C (carbon) (#227), Si–N defect pair (Si_C–N_C) by HSE -> complex binding energy (Fermi energy at the valence band edge, energy released on pairing) 1.25 eV, complex binding energy (Fermi energy at mid-gap, energy released on pairing) 1.25 eV, complex binding energy (Fermi energy at the conduction band edge, energy released on pairing) 1.69 eV, complex binding energy (neutral pair from neutral constituents, energy released on pairing) 1.27 eV
chalcopyrite silver gallium selenide by HSE -> high-frequency dielectric constant ε∞ 6.99, refractive index 2.64, refractive index anisotropy (Δn) 0.034, R (below Eg) 0.204, electronic contribution to the polarizability 15.6 Å³ per formula unit [measured: electronic permittivity = 6.8 (chalcopyrite), refractive index = 2.57 (chalcopyrite), size of the birefringence = 0.0328 (ne < no)]
Zn₅Cu₆Hf (#65) by r²SCAN -> total DOS at the Fermi energy calculated with SOC 0.25 per eV per atom, binding energy per atom relative to free atoms (SOC included) 3.15 eV/atom
ordered Mg₀.₅Zn₀.₅Te (#156), 300 K by r2SCAN+rVV10 -> a-axis lattice thermal conductivity of a single 100 nm grain 5.0 W/(m K), lattice contribution to the thermal conductivity along b within one grain of size 100 nm 5.0 W/(m K), c-axis κph within one 100 nm crystallite 3.8 W/(m K)
Cd₃PI₂Br (#6) by r2SCAN+rVV10 -> bandgap pressure coefficient αP 8.7 meV/GPa, calculated change in band gap per unit volumetric strain -0.16 eV, calculated change in the smallest direct energy gap per unit volumetric strain -0.16 eV, B 18.5 GPa
RhNi₂Sc₆ (#71) by r²SCAN -> plasma frequency ωp 1.99 eV, r.m.s. Fermi speed 1.82 ×10⁵ m/s, interconnect figure of merit ρλ 24.7 ×10⁻¹⁶ Ω m², min. plasma freq. 1.76 eV, maximum plasma frequency 2.21 eV, ρ × λ (best axis) 22.7 ×10⁻¹⁶ Ω m²
AlPt₂CaSi (#129), neutral C interstitial defect (Cᵢ), calculated in a cell of 30 atoms by GGA-PBEsol -> mean density of states in a window of roughly ±0.4 eV centred on EF 0.405 states/eV per atom
amorphous Ge₃₀Te₂₆Se₂₀S₂₄ (at.%) by r2SCAN+rVV10 (remark: a learned potential made the glass) -> volumetric mass density 4.22 g/cc
Fm-3m BaF2(111) on F-43m SiGe(110) by r2SCAN+rVV10 with HSE06 band edges -> hole barrier from BaF₂ into SiGe -5.39 eV, electron barrier from SiGe into BaF₂ 2.44 eV
In2SiSe5 (Pc) by r2SCAN+rVV10 -> formation enthalpy -0.60 eV/atom
amorphous HfSiO₄–BaTa interface by r²SCAN (remark: a learned potential made the glass; this method failed a lab check: effective work function on HfO₂) -> effective work function 3.528 eV
ScRu2Sb (Fm-3m) by r²SCAN -> Sc 3d partial density of states at the Fermi level per eV per Sc atom 0.005, Ru 4d partial density of states at the Fermi level per eV per Ru atom 0.076, Sb 5s partial density of states at the Fermi level per eV per Sb atom 0.00, Sb 5p partial density of states at the Fermi level per eV per Sb atom 0.006
NbSeSH (#160), uniaxial strain ∥ [112̄0]: -1.5% by r2SCAN+D3(BJ) -> hole effective mass (harmonic mean over directions) 0.791 m_0, E_strained − E_unstrained 2.346 meV per atom, uniaxial stress σ (positive in tension) -3.217 GPa
Fe₃P₄O₁₄ (#1) by r2SCAN+U -> NN P–O separation 1.49 Å, NN Fe–O separation 1.90 Å
InNiO3 (R3c) by PET-OMat-S (machine-learned potential) -> GH 53.18 GPa, E_VRH 140.4 GPa, second-order elastic constant C11 227.5 GPa, second-order elastic constant C12 124.0 GPa, second-order elastic constant C13 81.57 GPa, second-order elastic constant C33 167.2 GPa
AuSnO₄B (#2) by r2SCAN+rVV10 -> crystal density 7.38 g/cc, E_hull (compound itself excluded from the hull) 187 meV per atom, cohesive energy Ec 5.16 eV/atom, total DOS at the Fermi energy 0.03 per eV per atom
Ga₂Ag₃Sc₂ (#65) by MACE-MPA-0 (machine-learned potential) -> lowest zone-center optical phonon frequency (negative if imaginary) 59.35 cm^-1
P6₃/mmc Ti₂AlN(0001)/Pnma K₂SO₄(100) by r2SCAN+rVV10 (remark: this method failed a lab check: work of separation) -> interface separation energy 0.528 J m⁻²
Pd₂Rh₄Hf₂B (#139) by r²SCAN -> number of 2p electrons per boron atom in filled states 2.4, occupied B 2p band centre relative to EF -5.02 eV
Ge₃SSe₃Te₂ (#156) by LDA (remark: doubtful: it includes the strain energy of another functional's geometry) -> formation enthalpy -0.10 eV/atom
AgLi₂Cl₃ (#43) by r²SCAN -> mean atoms-in-molecules (AIM) charge on Li 0.90 e, mean atoms-in-molecules (AIM) charge on Ag 0.58 e, mean atoms-in-molecules (AIM) charge on Cl -0.79 e
hexagonal lanthanum oxide, Sr–Al defect pair (Sr_La–Al_La) by HSE (remark: the host may rearrange around Al_La–Sr_La(+1); the host may rearrange around Sr_La(+1)) -> complex binding energy (Fermi level at the host's own trapped hole's level, energy released on pairing) 0.34 eV
NiP2O6 (C2/c) by r2SCAN+U -> ω_max 1360 cm^-1, zone-center wavenumber νLO of the highest longitudinal mode 1344 cm^-1, phonon band centre 531 cm^-1, Debye temperature θD from the average phonon frequency 1018 K, largest gap in the vibrational density of states (VDOS) 106 cm^-1, ZPVE 98.7 meV per atom
ordered Cd₀.₇₅Zn₀.₂₅Te (#121) by r2SCAN+rVV10 -> average self-force constant of Cd 78 N/m, average self-force constant of Zn 81 N/m, average self-force constant of Te 110 N/m